tetragonal KAlSe<sub>2</sub> [I4/mcm, tetragonal]
functional: LDA
unit cell volume: 382.8 Å³
number of formula units Z: 4

SiH3Br [Cmc21]
functional: LDA
volume of the unit cell (Z = 4): 295.8 Å³

rhombohedral CuAl<sub>3</sub> [R-3m, rhombohedral]
functional: PET-OMat-S (machine-learned potential)
cell volume (hexagonal axes, 12 atoms): 180.6 Å³

LaHg2Tl [Fm-3m]
functional: LDA
cell volume (Z = 4): 400.6 Å³